compound; symmetry; method; result
HfY₂O₅; No. 15; r2SCAN; unit cell volume (Z = 4) 434.9 Å³
Ni2NbBO6; Pnma; r2SCAN+U; "unit cell volume 391.6 Å³; number of formula units Z 4"
CrMo₂WC₄; No. 38; PBEsol; unit cell volume (16 atoms) 155.9 Å³
InSr2NbO6; P4/mmm; SevenNet-0 (machine-learned potential); "unit cell volume (10 atoms) 142.6 Å³; volume per atom 14.26 Å³"
W₂Ti; No. 227; MS1; unit cell volume (Z = 8) 407.8 Å³
SnZnCuLiS₂Se₂; No. 1; HSE06; unit cell volume (8 atoms) 177.9 Å³
GaSbI; No. 52; HSE06+D3; "unit cell volume 777.8 Å³; number of formula units Z 8"
ordered Ba₂.₅Sr₀.₅Pd₂Cd₂; No. 12; PET-OMat-S (machine-learned potential); "unit cell volume 924.6 Å³; number of atoms in the cell 28; volume per atom 33.02 Å³"
rock salt GeTe; -; PBEsol; "unit cell volume (Z = 4) 215.1 Å³; volume per atom 26.89 Å³"
zinc blende BeTe; -; r2SCAN+rVV10; "unit cell volume 180.5 Å³; number of formula units Z 4"
BiPm₂I₂; No. 166; rev-vdW-DF2; "unit cell volume (hexagonal axes) 552.3 Å³; number of atoms in the cell 15"
Ti2PdAu; Pmm2; PET-MAD-S 1.6 (machine-learned potential); "unit cell volume (Z = 1) 64.08 Å³; volume per atom 16.02 Å³"
CrLiNa₂O₃; No. 136; PBE+U; "unit cell volume (28 atoms) 371.8 Å³; volume per atom 13.28 Å³"
InHgCuTe₃; No. 8; r2SCAN; "unit cell volume 383.6 Å³; number of atoms in the cell 12"
CdPbSeS; No. 119; r2SCAN; unit cell volume (Z = 4) 398.9 Å³
In₃Sc₂Sr; No. 123; PBEsol; unit cell volume (Z = 1) 148.1 Å³
ordered HgSe₀.₅Te₀.₅; No. 160; r2SCAN; "unit cell volume (hexagonal axes) 391.4 Å³; number of atoms in the cell 12; volume per atom 32.61 Å³"
VHgAgO₄; No. 5; r2SCAN; unit cell volume (Z = 4) 397.9 Å³
CuInSe₂; No. 166; HSE06; "unit cell volume (hexagonal axes) 319.0 Å³; number of formula units Z 3"
GeSb4Te6I2; C2221; r2SCAN; "unit cell volume (52 atoms) 1874 Å³; volume per atom 36.04 Å³"
GaRh₃; No. 221; LDA; "unit cell volume (4 atoms) 53.53 Å³; volume per atom 13.38 Å³"
CsRb2OsCl8; P2/m; r2SCAN+rVV10; "unit cell volume (12 atoms) 390.4 Å³; volume per atom 32.53 Å³"
WB; P-6m2; PBEsol; "unit cell volume 22.58 Å³; number of formula units Z 1"
Nb6Mo5Ge; Immm; r2SCAN; "unit cell volume (24 atoms) 400.4 Å³; volume per atom 16.68 Å³"